DFT results

[rVV10] trigonal MgI2 (space group P3m1), Se_I center (site 3 of 6), site fraction 1/24: net spin moment of the cell = 1 μB, largest spin moment on one atom = 0.464 μB
[r2SCAN+rVV10] monoclinic Ba2GaSbO (space group P2_1/m), T = 600 K: lattice thermal conductivity = 1.2 W/(m K), isotopically pure lattice thermal conductivity = 1.2 W/(m K), lattice thermal conductivity in 100 nm grains = 1.0 W/(m K), lattice thermal diffusivity = 0.89 mm²/s, isochoric heat capacity = 1.37 MJ/(m³ K), heat capacity weighted anharmonic linewidth percent of frequency = 3.9
[r²SCAN] tetragonal ZrGeO4 (space group I4_1/a), (001) in-plane biaxial strain of -1.5%, no out-of-plane cell relaxation (remark: doubtful): hole mass (harmonic mean over directions) = 1.464 m_e
[r²SCAN] Nb2P4O15 (space group P21) (remark: signs depend on the cell's orientation): second-harmonic coefficient (d22) = -0.54 pm/V, second-harmonic coefficient (d23) = -0.47 pm/V, second-harmonic coefficient (d16) = -0.22 pm/V, second-harmonic coefficient (d14) = 0.05 pm/V
[PET-OMat-S (machine-learned potential)] tetragonal MnPbAl2 (space group I4/mmm): lowest optical phonon at the zone centre (negative if imaginary) = -39.38 cm⁻¹
[r²SCAN] triclinic BaAgF6 (space group P-1): elastic constant (C24) = 3.8 GPa, elastic constant (C25) = 4.5 GPa, elastic constant (C26) = 2.5 GPa, elastic constant (C34) = 10.4 GPa, elastic constant (C35) = 2.7 GPa, elastic constant (C36) = 7.0 GPa
[r2SCAN+rVV10 shifted to the HSE06 gap] triclinic C22H30NiS4 (space group P-1): onset of direct absorption at 1 per μm = 3.18 eV, theoretical onset above band gap = 0.15 eV, onset of direct absorption at 10 per μm = 4.84 eV, direct absorption at 589 nm = 0.00 per μm, efficiency of an ideal solar cell 0.5 μm thick by direct absorption = 0.7 %
[r²SCAN] tetragonal TiPd2Pt (space group P4/mmm): quadrupole coupling size (Pd) = 113 MHz, highest NQR line (Pd) = 33.5 MHz
[HSE] K2Au2SnS4 (space group P-1), Au vacancy, site 2i at 0.47 0.28 0.18: transition level above valence band (+1/-1) = 1.00 eV, transition level below conduction band (+1/-1) = 1.66 eV
[HSEsol] tetragonal La3Si2 (space group P4/mbm): lattice constant a = 7.878 Å, lattice constant c = 4.416 Å [experimental value: a = 7.87, c = 4.5 Å]
[HSE] Zn2Si2SbP3 (space group C2): theoretical band gap = 1.6 eV
[r2SCAN + SOC] Y2Si3O3N4 (space group P-421m), electrons: Seebeck coefficient at 900 K (doping 1e+18 per cm³) = -600 μV/K, Seebeck coefficient at 900 K (doping 1e+19 per cm³) = -402 μV/K, Seebeck coefficient at 900 K (doping 1e+20 per cm³) = -214 μV/K, Seebeck coefficient at 900 K (doping 1e+21 per cm³) = -82 μV/K